Calculated properties

## Cu2BeO2 [I4/mmm]
r²SCAN results
formation energy from the elements: -1.36 eV/atom

## PdAu4 [Immm]
HSE06 results
remark: doubtful: it includes the strain energy of another functional's geometry
formation energy from the elements: -0.08 eV/atom

## ScMgCF [P63mc]
r²SCAN results
formation energy from the elements: -1.65 eV/atom

## CaMg4Pd2 [P42/mnm]
r²SCAN+rVV10 results
formation energy from the elements: -0.44 eV/atom

## Y3Ag2PdSi2Ge [Amm2]
MS-B86bl results
remark: doubtful: it includes the strain energy of another functional's geometry
formation energy from the elements: -0.77 eV/atom

## Li2MoO4 [R-3]
r²SCAN+D3 results
formation energy from the elements: -2.32 eV/atom
expt.: formation enthalpy = -363.36 kcal/mol, or -2.251 eV/atom (298 K)

## HfGe [P63/mmc]
TM results
formation energy from the elements: -0.55 eV/atom

## Mg3CdSe2Te2 [R3m]
r²SCAN+SOC results
formation energy from the elements: -1.07 eV/atom

## Y3P2Se [I4/mmm]
r²SCAN results
formation energy from the elements: -1.99 eV/atom

## K3NaTl2I6 [C2/m]
r²SCAN+rVV10 results
formation energy from the elements: -1.31 eV/atom

## Fe2Co3 [R-3m]
MACE-MPA-0 (machine-learned potential) results
remark: not the ground state
formation energy from the elements: 0.07 eV/atom

## Sc3Fe2Cu [P4/mmm]
PBEsol results
formation energy from the elements: -0.17 eV/atom

## YVI5 [P2/c]
r²SCAN+U+rVV10 results
formation energy from the elements: -1.25 eV/atom

## quadruple perovskite HoCu3Fe4O12
r²SCAN+U results
formation energy from the elements: -1.57 eV/atom

## BaLaCuS3 [Pnma]
r²SCAN+rVV10 results
formation energy from the elements: -2.00 eV/atom

## Nb3Mo5 [Cmmm]
PET-MAD-S 1.6 (machine-learned potential) results
formation energy from the elements: -0.08 eV/atom

## Ba2GaSi [Amm2]
PBEsol+D3(BJ) results
remark: doubtful: it includes the strain energy of another functional's geometry
formation energy from the elements: -0.44 eV/atom

## Sc4Rh2CuZn [R-3m]
r²SCAN results
formation energy from the elements: -0.68 eV/atom

## Cd5Hg3S8 [P3m1], P3m1 order with 12% unlike pairs
LDA results
formation energy from the elements: -0.51 eV/atom

## La3Pd4Sn4 [Immm]
r²SCAN results
formation energy from the elements: -0.89 eV/atom

## Al4NPSb2 [R3m]
r²SCAN results
formation energy from the elements: -0.24 eV/atom

## TbYH2I4 [P-6m2]
r²SCAN+rVV10 results
formation energy from the elements: -1.40 eV/atom

## YFe3 [R-3m]
vdW-DF-cx results
formation energy from the elements: -0.07 eV/atom

## CaTi2S4 [C2/m]
r²SCAN results
formation energy from the elements: -1.82 eV/atom

## In3GaO6 [R3]
HSE06 results
remark: doubtful: it includes the strain energy of another functional's geometry
formation energy from the elements: -1.66 eV/atom

## Ba2ZrTe2S2 [I4/mmm]
r²SCAN+rVV10 results
formation energy from the elements: -2.05 eV/atom

## Hf5P6 [C2/m]
r²SCAN results
formation energy from the elements: -1.30 eV/atom

## InAsSe3 [C2/m]
r²SCAN+rVV10 results
formation energy from the elements: -0.40 eV/atom

## SrCuF4 [I4/mcm]
r²SCAN+U+rVV10 results
formation energy from the elements: -3.08 eV/atom

## ScZrSi4 [F-43m]
MACE-MPA-0 (machine-learned potential) results
formation energy from the elements: -0.28 eV/atom

## ZnGeN2 [R-3m]
PBEsol results
formation energy from the elements: 0.06 eV/atom

## Ag3BiSe4 [P-43m]
PBEsol results
formation energy from the elements: -0.03 eV/atom